Computed values

With r²SCAN, we obtain for NS3Ti3 in P21/m, No. 11 a resistivity times mean free path along worst axis of 161 ×10⁻¹⁶ Ω m².

Calculations on Ca2ScHfAs4 in P2/m with r²SCAN yield a resistivity times mean free path along worst axis of 54.5 ×10⁻¹⁶ Ω m².